{"formula": "Y3Cu4", "sg": "Immm", "xc": "r²SCAN", "density [g/cm³]": 6.10, "decomposition energy ΔEd (compound minus competing phases) [meV per atom]": 17, "E_coh [eV atom⁻¹]": 4.22, "density of states at the Fermi energy [per eV per atom]": 0.70}
{"formula": "In2Se3", "sg": "P-3m1", "lab value": "In2Se3 (hexagonal): density = 5.8 g/cm³ (298 K); In2Se3 (phase not stated): cohesive energy = 3.05 eV per atom (heats of formation)", "xc": "r2SCAN+rVV10", "density [g/cm³]": 5.99, "decomposition energy ΔEd (compound minus competing phases) [meV per atom]": 20, "E_coh [eV atom⁻¹]": 3.33}
{"formula": "amorphous hafnium lanthanum oxide (Hf0.56La0.44O1.78)", "xc": "r2SCAN+rVV10", "remark": "a learned potential made the glass", "density [g/cm³]": 7.92}
{"formula": "a-Se-Te-Ge (32 at.% Te and 8 at.% Ge, balance Se)", "xc": "r2SCAN+rVV10", "remark": "a learned potential made the glass", "density [g/cm³]": 4.86}
{"formula": "beta-O3Sb2", "lab value": "density = 5.76 g/cm³ (valentinite, 298 K); O3Sb2 (phase not stated): cohesive energy = 4.14 eV per atom (heats of formation)", "xc": "r2SCAN+rVV10", "density [g/cm³]": 5.94, "decomposition energy ΔEd (compound minus competing phases) [meV per atom]": -35, "E_coh [eV atom⁻¹]": 4.28}
{"formula": "Fe2VGe", "sg": "Fm-3m", "xc": "GGA-PBEsol", "density [g/cm³]": 8.60, "decomposition energy ΔEd (compound minus competing phases) [meV per atom]": 8, "density of states at the Fermi energy [per eV per atom]": 0.60}
{"formula": "BiScSe2", "sg": "R-3m", "xc": "r2SCAN+rVV10", "density [g/cm³]": 6.29, "decomposition energy ΔEd (compound minus competing phases) [meV per atom]": 96, "E_coh [eV atom⁻¹]": 4.27, "density of states at the Fermi energy [per eV per atom]": 0.15}
{"formula": "Ge", "lab value": "density = 5.36 g/cm³ (diamond, 293 K), a = 5.657 Å (fcc lattice)", "xc": "r²SCAN", "density [g/cm³]": 5.276, "nearest-neighbor distance averaged over all atoms [angstrom]": 2.458, "cell parameter a [angstrom]": 5.676, "mean distance between the germanium site and the 4 closest atoms [angstrom]": 2.458}
{"formula": "amorphous Zn40B37Si23 oxide", "xc": "r2SCAN+rVV10", "remark": "a learned potential made the glass", "density [g/cm³]": 3.371, "E-modulus [GPa]": 61.286, "average cation coordination": 3.775, "average distance between bonded atoms [angstrom]": 1.716, "energy of formation [eV atom⁻¹]": -2.320}
{"formula": "Al2S5Zn2", "sg": "P2_1", "xc": "r²SCAN", "density [g/cm³]": 3.07, "decomposition energy ΔEd (compound minus competing phases) [meV per atom]": 15, "E_coh [eV atom⁻¹]": 3.90}
{"formula": "Al5As4LiS2", "sg": "Pmc2_1", "xc": "r2SCAN+rVV10", "density [g/cm³]": 3.21, "decomposition energy ΔEd (compound minus competing phases) [meV per atom]": 23, "E_coh [eV atom⁻¹]": 4.10}
{"formula": "Sb4O4BrF3", "sg": "Pm", "xc": "r2SCAN+rVV10", "density [g/cm³]": 5.16, "decomposition energy ΔEd (compound minus competing phases) [meV per atom]": 31, "E_coh [eV atom⁻¹]": 3.94}
{"formula": "Ca5Ir3O12", "sg": "P-62m", "xc": "r²SCAN", "density [g/cm³]": 6.57}
{"formula": "C18F12", "sg": "C2/c", "xc": "r2SCAN+D3(BJ)", "density [g/cm³]": 2.077, "nearest-neighbor distance averaged over all atoms [angstrom]": 1.347, "cell parameter a [angstrom]": 24.28, "b lattice parameter [angstrom]": 5.278, "c-axis length [angstrom]": 11.14, "cell angle beta (conventional cell) [degrees]": 95.52}
{"formula": "CdMoO6Te", "sg": "P-42_1m", "lab value": "density = 5.682 g/cm³ (tetragonal, X-ray density)", "xc": "r2SCAN+D4", "density [g/cm³]": 5.69, "decomposition energy ΔEd (compound minus competing phases) [meV per atom]": 1}
{"formula": "(NH4)3CuAl4(NH3)F16", "sg": "P1", "xc": "r2SCAN+rVV10", "density [g/cm³]": 2.72, "decomposition energy ΔEd (compound minus competing phases) [meV per atom]": 38, "E_coh [eV atom⁻¹]": 4.31}